{"formula": "TiPt₅Sb", "sg": "P4/mmm, #123", "xc": "DFT-r2SCAN", "remark": "metallic, and in good metals electrons carry most of the heat", "bulk/shear modulus ratio": 3.36, "longitudinal wave speed c_L [km/s]": 4.16, "transverse sound velocity [km/s]": 1.92, "mean acoustic wave velocity [km/s]": 2.16, "Debye temperature [K]": 251, "κ_ph,min [W/mK]": 0.67}
{"formula": "FeGe₂ (iron digermanide)", "sg": "Fm3̄m, #225", "case": "(1 1 0) surface, outermost layer FeGe₂, subsurface FeGe₂", "xc": "DFT-r2SCAN", "sphere-integrated magnetisation of the outermost iron atoms [μB]": 2.66}
{"formula": "Cs₃H₂F", "sg": "Cmmm, #65", "xc": "rSCAN", "remark": "doubtful: it includes the strain energy of another functional's geometry", "ΔE relative to the I4/mmm configuration [meV atom⁻¹]": 0.393}
{"formula": "Li₂Ba₂SbAs", "sg": "P6̄m2, #187", "xc": "r2SCAN+rVV10", "energy above the hull (EAH) [meV atom⁻¹]": 14, "cohesive energy E_c [eV atom⁻¹]": 3.41, "theoretical density [g/cc]": 4.59, "SOC-corrected formation energy [eV atom⁻¹]": -1.157}